Simulation summary

HfWO4 (Pmn2_1, orthorhombic) | PET-MAD-S 1.6 (machine-learned potential) | unit-cell volume (Z = 2): 143.2 Å³